{"compound": "Lu2RuNi3", "space_group": "R-3m", "method": "HSE06", "unit cell volume (hexagonal axes, Z = 3) [Å³]": 272.6, "volume per atom [Å³]": 15.15}
{"compound": "VCr₂O₆", "space_group": "P4₂/mnm, #136", "method": "SevenNet-l3i5 (machine-learned potential)", "unit cell volume [Å³]": 183.5, "number of formula units Z": 2}
{"compound": "K2PdBi2", "space_group": "Cmcm", "method": "PBE", "unit cell volume (20 atoms) [Å³]": 682.8}
{"compound": "Lu₂MgSe₄", "space_group": "Fd3̄m, #227", "method": "r²SCAN", "unit cell volume (56 atoms) [Å³]": 1506}
{"compound": "ordered KSe₀.₇₅S₀.₂₅", "space_group": "P3m1, #156", "method": "PET-OMAD-S (machine-learned potential)", "unit cell volume (8 atoms) [Å³]": 254.5, "volume per atom [Å³]": 31.81}
{"compound": "Rb2OsCl5F", "space_group": "I4mm", "method": "r2SCAN+rVV10", "unit cell volume (18 atoms) [Å³]": 462.2}
{"compound": "Sn₂SbTe₂", "space_group": "R3m, #160", "method": "r2SCAN+rVV10", "unit cell volume (hexagonal axes, Z = 12) [Å³]": 1913}
{"compound": "In₃SbSeTe₅", "space_group": "Cm, #8", "method": "PBE", "unit cell volume (Z = 2) [Å³]": 652.4, "volume per atom [Å³]": 32.62}
{"compound": "YbRh₃B₂", "space_group": "P6/mmm, #191", "method": "MACE-MPA-0 (machine-learned potential)", "unit cell volume [Å³]": 78.97, "number of formula units Z": 1}
{"compound": "VMn₃Se₆", "space_group": "R3̄, #148", "method": "PBEsol", "unit cell volume (hexagonal axes, Z = 3) [Å³]": 534.6, "volume per atom [Å³]": 17.82}
{"compound": "PtCu₃Ag₂", "space_group": "P3̄m1, #164", "method": "HSE06", "unit cell volume [Å³]": 87.29, "number of formula units Z": 1, "volume per atom [Å³]": 14.55}
{"compound": "V₇Cu", "space_group": "I4/mmm, #139", "method": "HSE06", "unit cell volume [Å³]": 206.5, "number of atoms in the cell": 16, "volume per atom [Å³]": 12.90}
{"compound": "RbErSbF7", "space_group": "P-1", "method": "r2SCAN+rVV10", "unit cell volume [Å³]": 315.6, "number of formula units Z": 2}
{"compound": "CaPt2GaGe", "space_group": "I4mm", "method": "PET-OMat-S (machine-learned potential)", "unit cell volume [Å³]": 190.0, "number of atoms in the cell": 10}
{"compound": "YIn₃N₄", "space_group": "R3̄m, #166", "method": "r²SCAN", "unit cell volume (hexagonal axes) [Å³]": 315.8, "number of formula units Z": 3}
{"compound": "ordered Hf₀.₅Zr₀.₅Se₂", "space_group": "C2/m, #12", "method": "PBE+D3(BJ)", "unit cell volume [Å³]": 291.4, "number of atoms in the cell": 12}
{"compound": "GeHfO₄", "space_group": "F4̄3m, #216", "method": "SevenNet-l3i5 (machine-learned potential)", "unit cell volume [Å³]": 614.8, "number of formula units Z": 4}
{"compound": "SrCaPt2Ga2", "space_group": "P-3m1", "method": "r2SCAN+SOC", "unit cell volume [Å³]": 133.7, "number of formula units Z": 1, "volume per atom [Å³]": 22.29}
{"compound": "Hf₄PtAg", "space_group": "P4/mmm, #123", "method": "HSE06", "unit cell volume [Å³]": 120.9, "number of formula units Z": 1}
{"compound": "Cs₂LiYBr₆", "space_group": "Fm3̄m, #225", "method": "r2SCAN+rVV10", "unit cell volume [Å³]": 1317, "number of formula units Z": 4}
{"compound": "ZrTi₃Si₄", "space_group": "Pm, #6", "method": "PBEsol", "unit cell volume [Å³]": 244.3, "number of formula units Z": 2}
{"compound": "ordered Ta₀.₅Nb₀.₅C", "space_group": "P3̄m1, #164", "method": "r²SCAN", "unit cell volume (4 atoms) [Å³]": 47.19}
{"compound": "Pb₄SnSe₅", "space_group": "I4/mmm, #139", "method": "GFN1-xTB (tight binding)", "unit cell volume (Z = 2) [Å³]": 504.4}
{"compound": "Y₃MgSn₂", "space_group": "P4₂/mmc, #131", "method": "r²SCAN", "unit cell volume (12 atoms) [Å³]": 332.3}
{"compound": "Ba₅Zn₆", "space_group": "P6̄m2, #187", "method": "PET-OMat-S (machine-learned potential)", "unit cell volume [Å³]": 353.4, "number of formula units Z": 1}
{"compound": "NbSn₂S₆", "space_group": "R3̄, #148", "method": "HSE06+D3(BJ)", "unit cell volume (hexagonal axes, Z = 3) [Å³]": 572.1}
{"compound": "AgFeZrO4", "space_group": "Pnma", "method": "PBE+U", "unit cell volume [Å³]": 360.1, "number of atoms in the cell": 28, "volume per atom [Å³]": 12.86}
{"compound": "Pa₂Br₅", "space_group": "P2₁/m, #11", "method": "r2SCAN+rVV10", "unit cell volume [Å³]": 408.8, "number of formula units Z": 2}
{"compound": "Li₄MgN₂", "space_group": "R3̄m, #166", "method": "LDA", "unit cell volume (hexagonal axes, 21 atoms) [Å³]": 218.2, "volume per atom [Å³]": 10.39}
{"compound": "Cs₂PtAs₂", "space_group": "Cmcm, #63", "method": "PBE", "unit cell volume [Å³]": 686.2, "number of atoms in the cell": 20}
{"compound": "Sc2GaAlN4", "space_group": "Pmm2", "method": "PET-MAD-S 1.6 (machine-learned potential)", "unit cell volume (8 atoms) [Å³]": 94.50}
{"compound": "LuAuO₄", "space_group": "Cmmm, #65", "method": "r2SCAN+rVV10", "unit cell volume [Å³]": 151.3, "number of formula units Z": 2}